Calculations on LuCuO$_2$ (P6$_3$/mmc) with LDA yield a bulk modulus K of 148 GPa. With LDA, we obtain for Au2Ga2Sn (P-3m1) a volume of 20.0 Å³/atom. With r²SCAN, we obtain for Ca2CuP (Amm2) a PDOS(E$_F$) of calcium 3d orbitals per eV per atom of Ca of 0.28, a PDOS(E$_F$) of copper 3d orbitals per eV per atom of Cu of 0.046 and a PDOS(E$_F$) of phosphorus 3p orbitals per eV per atom of P of 0.21. With r²SCAN, we obtain for ordered Zr$_{0.125}$Ti$_{0.875}$N (Fm$\bar{3}$m) a wavelength at the reflectance minimum of 420 nm and a dip reflectivity R$_{dip}$ of 10 %.